DFT results

triclinic O13P4Sr3 (P-1, No. 2), negative charge carriers (e⁻) by HSE06 + SOC → 900 K Seebeck coefficient when doped to 1e+18 carriers per cubic centimeter -543 uV/K, 900 K Seebeck coefficient when doped to 1e+19 carriers per cubic centimeter -346 uV/K, 900 K Seebeck coefficient when doped to 1e+20 carriers per cubic centimeter -163 uV/K
monoclinic intermetallic IrZn8Ga2 (C2/m, No. 12) by r2SCAN meta-GGA → λ_dip (reflectance) 670 nm, dip reflectivity R_dip 59 %
cubic manganese iron silicide (Mn2FeSi) (F-43m, No. 216) by r2SCAN + SOC → total spin magnetisation (μ₀M_spin) 0.52 T
AlCoF6 (R-3) by PET-OMat-S (machine-learned potential) → minimum optical phonon frequency ω_min at the Γ point (imaginary modes negative) 108.7 cm⁻¹
monoclinic magnesium zirconium tantalum nitride (Mg3Zr2TaN6) (C2/m, No. 12) by r2SCAN meta-GGA → total DOS at the Fermi energy calculated with SOC 0.17 per eV per atom, atomization energy per atom with SOC 5.86 eV/atom
orthorhombic intermetallic Sc5ZrRu6 (Immm, No. 71) by r2SCAN meta-GGA → N_3d(E_F) of Sc in states/(eV·Sc atom) 0.40, N_4d(E_F) of Zr in states/(eV·Zr atom) 0.44, N_4d(E_F) of Ru in states/(eV·Ru atom) 0.51
tetragonal intermetallic SrAgInSn2 (I-4m2, No. 119) by r2SCAN meta-GGA → bare intraband plasma frequency ħω_p 3.13 eV, minimum principal-axis bare plasma energy ħω_p,min 2.98 eV, lowest plasmon energy 11.39 eV, solar absorptivity of the opaque material 44 %, daylight transmission at 10 nm thickness 18 %, width of the hyperbolic frequency range 0.00 eV
rocksalt BaO (Fm-3m, No. 225), Sr(Ba) center, in the growth that favours it most by r2SCAN with HSE06 band edges → formation energy at the VBM for charge state 0 0.02 eV
Cu3V4S8 (Cm) by r2SCAN meta-GGA → volume magnetization μ_0M 0.32 T, degree of spin polarisation at the Fermi energy 100 %
Fm-3m MgSe(100) on F-43m CdS(100) by r2SCAN+rVV10 with HSE06 band edges → valence band offset ΔE_v (positive if lower in CdS) 0.492 eV, conduction band offset ΔE_c (positive if lower in CdS) 0.919 eV
tetragonal intermetallic Y2Pd3PtGa4 (P-4m2, No. 115) by r2SCAN meta-GGA → 4d orbital population per Y atom (occupied states) 1.9, barycentre of the filled part of the Y 4d band referenced to the Fermi energy -2.49 eV, 4d orbital population per Pd atom (occupied states) 9.2, barycentre of the filled part of the Pd 4d band referenced to the Fermi energy -3.65 eV, 5d orbital population per Pt atom (occupied states) 8.9, barycentre of the filled part of the Pt 5d band referenced to the Fermi energy -3.70 eV
orthorhombic sodium selenide (Na2Se3) (Pnma, No. 62), H(i) center by r2SCAN with HSE06 band edges → E_ZPL (hole capture, initial charge 0) 0.74 eV, lattice relaxation energy for hole capture by the 0 charge state 0.58 eV, average vibrational quantum for hole capture by a center of charge 0 14 meV, lower bound on the electron–phonon coupling strength (Huang–Rhys S) for hole capture at defect charge 0 40.3, ΔE_b (classical, nonradiative hole capture, q = 0) 0.01 eV
rhombohedral thallium manganese tin chloride (Tl2MnSnCl6) (R-3, No. 148) by r2SCAN+U+rVV10 → splitting between the top valence band and the next same-spin band 0.32 eV
TlRa2LaCu2O7 (Pmm2) by r2SCAN meta-GGA → abs(m_spin) on Cu (SOC) 0.48 μB
monoclinic Al4Ge3Ru8Si6 (C2/c, No. 15) by r2SCAN meta-GGA → cell volume per atom 14.1 Å3/atom
SrOsRuO6 (P312) by DFT (PBEsol) → G_VRH 37.52 GPa, aggregate Young's modulus Y (VRH) 100.1 GPa, Γ-point frequency of the computational cell's topmost phonon branch 675.9 cm⁻¹, ΔE_mix vs. P-31m SrRu2O6 and P-31m SrOs2O6 -21.36 meV atom⁻¹, VRH Poisson's ratio 0.334, v_L (polycrystal) 4.845 km/s